Crystal  Symmetry  Functional  Result
tetragonal Zr2Rh2SbAs  #115  r2SCAN meta-GGA  cell volume V 118.7 Å³; number of formula units Z 1
tetragonal Sc2TiNbGe2  #115  DFT (PBEsol)  volume of the unit cell 109.1 Å³; number of formula units Z 1